DFT results

## Ta3O2 [No. 39]
r²SCAN+rVV10 results
density: 13.54 g/cm³
energy above the lowest-energy combination of other phases: 94 meV/atom
atomization energy per atom: 7.84 eV per atom
total DOS at the Fermi energy: 0.05 per eV per atom

## NpBr3 [No. 176], +0.8% biaxial strain in the (0001) plane
PBEsol+U+SOC results
calculated bandgap: 2.8 eV

## Sr2CmOsO6 [No. 14]
DFT (r2SCAN) results
strontium electric field gradient (Vzz): -4.66 ×10²¹ V/m²
Sr quadrupolar asymmetry parameter ηQ: 0.27
magnitude of the Sr quadrupole coupling constant: 34.4 MHz
frequency of the uppermost Sr NQR line: 5.70 MHz

## CaFe0.5Mg0.5Si2O6 [C2/c], random alloy
hybrid DFT (HSE06) results
calculated bandgap: 3.8 eV

## Sr3ErRhO6 [No. 167], at 600 K
DFT (r2SCAN) results
lattice thermal conductivity along the a axis: 2.3 W m⁻¹ K⁻¹
lattice thermal conductivity along the b axis: 2.3 W m⁻¹ K⁻¹
κL,c: 4.0 W m⁻¹ K⁻¹

## LaIrAsF [No. 129]
DFT (r2SCAN) results
solar absorptance αs (opaque): 59 %
visible transmittance T_vis at a film thickness of 10 nm: 27 %
width of the hyperbolic frequency range: 0.00 eV
absorptive part ε2 of the interband dielectric function averaged from 800 to 2500 nm: 11

## ordered Ge0.6Si0.4 [No. 141]
DFT (r2SCAN) results
V/N: 22 Å3/atom

## NaHg5 [No. 65]
DFT (r2SCAN) results
volume-normalised absorption cross-section of a small spherical particle in water over 400–700 nm: 13 μm²/μm³
volume-normalised absorption cross-section of a small spherical particle in water over 700–1350 nm: 8.5 μm²/μm³

## Cs2NiTeO6 [No. 164], at 16 GPa
hybrid DFT (HSE06) results
calculated bandgap: 3.2 eV

## Zr4RhPd [No. 65]
DFT (r2SCAN) results
shear modulus: 51.9 GPa
Young modulus: 138 GPa
Poisson ratio (ν): 0.33
density: 8.09 g/cm³
B: 135 GPa
universal anisotropy factor AU: 0.12

## Hf2NiSn [No. 11]
DFT (r2SCAN) results
R at λ = 450 nm: 40 %
R at λ = 550 nm: 40 %
R at λ = 633 nm: 47 %
R at λ = 650 nm: 48 %

## WAs2 [C2/m], Au substituting for W, 1 in 12
DFT-PBEsol results
energy of substitution: 1.9 eV

## Tl2NpCl6 [No. 14]
r²SCAN+U results
Js: 0.12 T

## KCrBrCl2 [No. 123]
r²SCAN+U+rVV10 results
ρλ along the worst axis: 55.1 ×10⁻¹⁶ Ω m²
spin polarization of the current: 100 %

## MgSn2PbTe4 [No. 10]
hybrid DFT (HSE06) results
V/N: 31 Å3/atom

## CaZn2Si [No. 166]
DFT-PBEsol results
V/N: 19 Å3/atom